DFT results

- amorphous Ga75Ge25 oxide: r2SCAN+rVV10 (remark: a learned potential made the glass) harmonic heat capacity (500 K) 0.594 J/(g K), harmonic heat capacity (600 K) 0.617 J/(g K)
- a-Si0.84Al0.1B0.06Ox: r2SCAN+rVV10 (remark: a learned potential made the glass) harmonic heat capacity (100 K) 0.266 J/(g K), harmonic heat capacity (150 K) 0.419 J/(g K), harmonic heat capacity (200 K) 0.547 J/(g K), harmonic heat capacity (250 K) 0.655 J/(g K), harmonic heat capacity (300 K) 0.747 J/(g K), harmonic heat capacity (400 K) 0.887 J/(g K)